First-principles data

CsReO$_2$F$_4$ (P-42$_1$m) by r2SCAN+rVV10 -> calculated smallest direct gap 3.85 eV, calculated fundamental gap including spin–orbit effects 3.69 eV
Ge2VO6 (P42/mnm), element: Ge by harmonic phonons in HSE06 (with PBEsol+U's Born charges) -> lowest HSE06 optical phonon frequency at Γ (negative if imaginary) 156 cm-1, maximum HSE06 phonon frequency at Γ (no NAC) 854 cm-1, phonon ω$_{min}$ over cell-doubling q (HSE06, < 0 if imaginary) 93 cm-1, largest imaginary phonon frequency (HSE06, given as negative, 0 if none) 0 cm-1, phonon ω$_{max}$ (HSE06) 856 cm-1, HSE06 mean phonon frequency ⟨ω⟩ 446 cm-1
Co$_3$Pt (Pmmn) by r2SCAN + spin-orbit coupling -> spin magnetization μ₀M 1.46 T [lab value: Co3Pt (hexagonal, P63/mmc): saturation magnetisation = 1.382 T]
Ho$_2$Si$_4$CN$_6$ (P2$_1$/c), vanadium substitutional on Ho, site 4e at 0.16 0.09 0.42 by r2SCAN with HSE06 band edges (remark: 4f levels left out) -> charge-state transition level (+1/+2) referenced to the VBM 0.69 eV, charge-state transition level (+1/+2) under the CBM 3.74 eV, charge-state transition level (0/+1) referenced to the VBM 1.26 eV, donor ionization energy (0/+1) 3.16 eV, acceptor ionization energy (−1/0) 2.36 eV, charge-state transition level (−1/0) under the CBM 2.06 eV
MgZnTe2 (I-42d), interstitial Te, in the growth that favours it most by r2SCAN+rVV10 with HSE06 band edges (remark: further charges may be stable) -> defect formation energy with E$_F$ halfway between the VBM and CBM 1.88 eV
Y2PtS (Cmcm) by r²SCAN (remark: another defect is cheaper) -> lowest energy change on exchanging the positions of two dissimilar atoms 5.17 eV
Cs2RbZrOF5 (I4mm) by r2SCAN shifted to the HSE06 gap -> refractive index perpendicular to the c axis at 589 nm 1.53, n$_c$(589 nm) 1.61
Ti$_2$Sn$_3$O$_{10}$ (Cmm2) by r²SCAN -> ratio of bulk modulus to shear modulus 2.08, P-wave velocity V$_P$ 7.77 km s⁻¹, sound velocity v$_T$ (shear mode) 4.21 km s⁻¹, average sound velocity 4.69 km s⁻¹, characteristic Debye temperature Θ 620 K, κ$_{min}$ 1.8 W m⁻¹ K⁻¹
TaRuAs (F-43m), Sn substitutional on As ($\mathrm{Sn_{As}}$) by r2SCAN with HSE06 band edges -> acceptor ionization energy (−1/0) 0.01 eV, charge-state transition level (−1/0) under the CBM 1.32 eV
Mg4HfNb3N8 (R-3m) by r²SCAN -> Nb–N nearest-neighbor distance 2.17 Å, Hf–N nearest-neighbor distance 2.19 Å, Mg–N nearest-neighbor distance 2.21 Å
ScHf2TiP4 (P2/m) by r²SCAN -> N(E$_F$) including spin-orbit coupling 0.36 per eV per atom, E$_{coh}$ (SOC) 5.70 eV/atom
ordered Hf$_{0.5}$Zr$_{0.5}$Pd$_2$Zn (P4/mmm) by r²SCAN -> Hf 5d PDOS at E$_F$ (states/eV/Hf atom) 0.92, Zr 4d PDOS at E$_F$ (states/eV/Zr atom) 1.06, Pd 4d PDOS at E$_F$ (states/eV/Pd atom) 0.24, Zn 3d PDOS at E$_F$ (states/eV/Zn atom) 0.008
Y2Zr4Ga3C3 (C2/c) by r²SCAN -> Zr–C nearest-neighbor distance 2.28 Å, Y–C nearest-neighbor distance 2.52 Å, Zr–Ga nearest-neighbor distance 2.92 Å
GaMo$_4$Te$_4$Se$_4$ (F-43m), Ga_Te + Te_Ga antisite pair, charge: 0 by r²SCAN (remark: ends as another defect, in which an exchanged atom lies far from the site that it was given) -> formation energy of a pair of neighbouring anti-site defects 3.14 eV
YPd$_3$Ga$_2$ (P6/mmm) by r²SCAN -> ρ$_{calc}$ 8.67 g/cm³, energy relative to competing phases 49 meV atom⁻¹, atomisation energy per atom 4.49 eV/atom, electronic density of states at the Fermi level N(E$_F$) 0.53 per eV per atom
SnSiS$_3$ (P2$_1$/c), (010) facet, outermost layer S, subsurface Sn by r2SCAN+rVV10 -> surface formation energy 0.28 J m-2